Task: estimate the r2SCAN+rVV10 result for 1T-SiTe2.
Answer: E_form 0.04 eV per atom

Task: estimate the rVV10 result for montroydite (HgO) [Pnma, #62] (+2% biaxial strain in the (001) plane).
Answer: softest optical mode frequency at q = 0 (negative if unstable) 36.94 cm⁻¹

Q: What does DFT-r2SCAN give for the barium strontium scandium oxide BaSrScO4 [I4mm, #107]?
A: The Js is 0.11 T and the spin polarization at the Fermi level is -100 %.

Q: What does DFT-r2SCAN give for the gold sulfide AuS [C2/c, #15]?
A: The Au-5d N(EF) per eV per Au atom is 0.16 and the S-3p N(EF) per eV per S atom is 0.32.

Task: estimate the rVV10 result for a nanosheet of platinum telluride PtTe2 [P63mc, #186] (1 layer).
Answer: surface electron affinity (EA) 4.24 eV

Task: estimate the r2SCAN+rVV10 result for Ti2PTe2 [R-3m] (remark: metallic, and in good metals electrons carry most of the heat).
Answer: K/μ 1.61, longitudinal wave velocity 3.80 km/s, transverse speed of sound 2.22 km/s, average acoustic velocity 2.46 km/s, Debye temperature 261 K and minimum lattice thermal conductivity 0.58 W/(m·K)

Task: estimate the Boltzmann equation in r2SCAN+U result for the magnesium nickel oxide MgNiO2 [P4/mmm, #123] (temperature: 300, grain: 20).
Answer: mean relative phonon linewidth at room temperature (BTE, r2SCAN+U) 0.99 % and relative contribution of phonon coherences to the lattice thermal conductivity at room temperature (BTE, r2SCAN+U) 0.52 %

Q: What does DFT-r2SCAN give for the scandium indium boride Sc3InB4 [P-6m2, #187]?
A: The B0 is 134 GPa.

Q: What does r2SCAN+SOC give for electron transport in Sb3AsS6 [Pmc21, #26] (remark: The undoped crystal's own electrons and holes change the coefficient by 10 μV/K or more up to 10¹⁸ per cm³ at 900 K, and the second set's often at heavier doping and lower temperature too. Those values hang on the gap, and on giving electrons and holes the same relaxation time. r2SCAN usually makes a gap too narrow. HSE06 gives these bands a gap of 1.42 eV)?
A: The Seebeck coefficient at 900 K and a carrier concentration of 1e+18 cm⁻³ is -551 μV/K, the Seebeck coefficient at 900 K and a carrier concentration of 1e+19 cm⁻³ is -399 μV/K, the Seebeck coefficient at 900 K and a carrier concentration of 1e+20 cm⁻³ is -212 μV/K and the Seebeck coefficient at 900 K and a carrier concentration of 1e+21 cm⁻³ is -57 μV/K.

Task: estimate the DFT-r2SCAN result for the Ca-Pt-Zn-Al compound Ca2Pt4ZnAl3 [P-4m2, #115].
Answer: stiffness matrix element C11 145 GPa, stiffness matrix element C12 92.2 GPa, stiffness matrix element C13 107 GPa, stiffness matrix element C33 160 GPa, stiffness matrix element C44 41.6 GPa and stiffness matrix element C66 41.6 GPa

Task: estimate the r2SCAN+rVV10 result for hexagonal CuAlO2(11-20) deposited on hexagonal AlN(11-20).
Answer: ideal work of separation 2.10 J m⁻², shortest interatomic distance across the interface 1.88 Å and dipole-induced potential shift at the interface -0.0402 eV

Task: estimate the DFT-r2SCAN result for the chromium manganese boride CrMnB4 [Immm, #71].
Answer: spectral reflectance R(λ) at 450 nm 49 %, spectral reflectance R(λ) at 550 nm 46 %, spectral reflectance R(λ) at 633 nm 48 % and spectral reflectance R(λ) at 650 nm 48 %

Task: estimate the DFT-r2SCAN result for the strontium lanthanum platinum boride SrLaPt8B2 [P6/mmm, #191].
Answer: spectral reflectance R(λ) at 450 nm 50 %, spectral reflectance R(λ) at 550 nm 53 %, spectral reflectance R(λ) at 633 nm 57 % and spectral reflectance R(λ) at 650 nm 57 %

Q: What does r2SCAN+SOC give for K4Na3LiS2Se2 [Fmm2, #42]?
A: The hole effective mass mh* harmonically averaged over directions is 1.450 m_0 and the ΔE_mix vs. P4mm K2Li2SSe and P4mm K2Na2SSe is 11.72 meV atom⁻¹.

Q: What does DFT-r2SCAN give for MgAg4Ga4 [C2/m]?
A: The Ag-4d N(EF) per eV per Ag atom is 0.067, the Ga-4s N(EF) per eV per Ga atom is 0.12 and the Ga-4p N(EF) per eV per Ga atom is 0.41.

Q: What does r2SCAN+rVV10 give for the cesium neptunium plutonium chloride CsNpPuCl6 [C2/c, #15]?
A: The volume is 36.8 Å^3/atom.